Simulation summary

According to r2SCAN+SOC, hole carriers in Sr$_{2}$SnBiP (P2$_{1}$/m) (remark: The undoped crystal's own electrons and holes change the coefficient by 10 μV/K or more up to 10¹⁹ per cm³ at 600 K and up to 10²⁰ at 900 K, and the second set's often at heavier doping and lower temperature too. Those values, of which some even have their sign reversed, hang on the gap, and on giving electrons and holes the same relaxation time. r2SCAN usually makes a gap too narrow. HSE06 gives these bands a gap of 0.40 eV) has a highest power factor over relaxation time (with a coefficient of at least 100 microvolt per K, 300 K) of 4.7 ×10¹⁰ W/(m K² s).

At the HSE06+SOC level, electron carriers in Ag$_{2}$CdSiS$_{4}$ (I$\bar{4}$2m) shows a highest power factor over relaxation time (300 K) of 1.9 ×10¹⁰ W/(m K² s), a highest power factor over relaxation time (600 K) of 5.3 ×10¹⁰ W/(m K² s) and a highest power factor over relaxation time (900 K) of 9.5 ×10¹⁰ W/(m K² s).

According to r2SCAN+SOC, hole carriers in ZrAl3-type Pd$_{3}$In (I4/mmm) (remark: The undoped crystal's own electrons and holes change the coefficient by 10 μV/K or more up to 10²¹ per cm³ at 300 K, up to 10²¹ at 600 K and up to 10²¹ at 900 K, and the second set's often at heavier doping and lower temperature too. Those values, of which some even have their sign reversed, hang on the overlap, and on giving electrons and holes the same relaxation time) has a highest power factor over relaxation time (300 K) of 0.47 ×10¹⁰ W/(m K² s) and a highest power factor over relaxation time (600 K) of 0.0018 ×10¹⁰ W/(m K² s).

At the HSE06+SOC level, electron carriers in ZnBe$_{2}$S$_{3}$ (Fdd2) shows a highest power factor over relaxation time (300 K) of 7.5 ×10¹⁰ W/(m K² s), a highest power factor over relaxation time (600 K) of 25 ×10¹⁰ W/(m K² s) and a highest power factor over relaxation time (900 K) of 45 ×10¹⁰ W/(m K² s).